Computed values

According to r²SCAN+rVV10, BiTeCl/phosphorene bilayer (remark: unreliable, as it has next to no gap) has an E_b of 12.04 meV Å⁻² and a van der Waals gap of 3.40 Å.
At the r²SCAN+rVV10 level, ZrS3/GaGeTe bilayer shows an E_b of 14.9 meV Å⁻², a van der Waals gap of 3.64 Å and an interfacial dipole of 0.119 eV.
According to r²SCAN+rVV10, antimonene/BiTeI bilayer (remark: unreliable, as it has next to no gap) has an E_b of 11.00 meV Å⁻² and a van der Waals gap of 3.727 Å.
At the r²SCAN+rVV10 level, HfS2/Bi2Te2S bilayer shows an E_b of 13.76 meV Å⁻², a van der Waals gap of 3.517 Å and an interfacial dipole of 0.093 eV.
According to r²SCAN+rVV10, Sb2Te2Se/BiI3 bilayer has an E_b of 11.19 meV Å⁻², a van der Waals gap of 3.728 Å and an interfacial dipole of 0.008 eV.
According to r²SCAN+rVV10, WSTe/PbI2 bilayer has an E_b of 12.15 meV Å⁻² and a van der Waals gap of 3.853 Å.
According to r²SCAN+rVV10, CdCl2/HfSe2 bilayer has an E_b of 10.8 meV Å⁻², a van der Waals gap of 3.42 Å and an interfacial dipole of -0.0606 eV.
At the r²SCAN+rVV10 level, MgPSe3/GaTe bilayer shows an E_b of 11.64 meV Å⁻², a van der Waals gap of 3.69 Å and an interfacial dipole of -0.04 eV.
At the r²SCAN+rVV10 level, In2Se3-oct/GaSe bilayer shows an E_b of 12.50 meV Å⁻², a van der Waals gap of 3.502 Å and an interfacial dipole of 0.161 eV.
At the r²SCAN+rVV10 level, Bi2Te2Se/GaS bilayer shows an E_b of 13.0 meV Å⁻², a van der Waals gap of 3.55 Å and an interfacial dipole of 0.0132 eV.
According to r²SCAN+rVV10, BN/GeSe bilayer has an E_b of 16.8 meV Å⁻², a van der Waals gap of 3.44 Å and an interfacial dipole of -0.224 eV.
At the r²SCAN+rVV10 level, SiH/Bi2Te2S bilayer shows an E_b of 8.49 meV Å⁻², a van der Waals gap of 2.89 Å and an interfacial dipole of -0.0217 eV.
At the r²SCAN+rVV10 level, PtSeS on PbFI shows an E_b of 11.83 meV Å⁻² and a van der Waals gap of 3.516 Å.
At the r²SCAN+rVV10 level, CF/WSSe bilayer shows an E_b of 15.6 meV Å⁻² and a van der Waals gap of 3.14 Å.
At the r²SCAN+rVV10 level, CF/Cu2WS4 bilayer shows an E_b of 11.3 meV Å⁻², a van der Waals gap of 2.95 Å and an interfacial dipole of -0.0509 eV.
According to r²SCAN+rVV10, WTeS/HfSeS bilayer has an E_b of 15.53 meV Å⁻², a van der Waals gap of 3.344 Å and an interfacial dipole of 0.002 eV.